LiAg$_2$BN$_2$ (I4/mmm) / rSCAN (remark: doubtful: it includes the strain energy of another functional's geometry) / ΔE$_f$: 0.12 eV/atom
HfNb$_6$C (I4/mmm) / r²SCAN+rVV10 / ΔE$_f$: -0.22 eV/atom
KNaCo$_4$As$_4$ (P4/mmm) / r2SCAN / ΔE$_f$: -0.34 eV/atom
NaSr$_2$IO$_6$ (R$\bar{3}$) / r²SCAN+rVV10 / ΔE$_f$: -2.06 eV/atom
BaCuAuO4 (C2/m) / r2SCAN / ΔE$_f$: -1.27 eV/atom
YBi$_2$O$_4$I (P4/mmm) / HSE06+D3 / ΔE$_f$: -2.04 eV/atom
CuTe$_2$I (P2$_1$/c) / r²SCAN+rVV10 / ΔE$_f$: -0.14 eV/atom
Ge2SiO6 (P2/m) / r²SCAN+rVV10 / ΔE$_f$: -2.17 eV/atom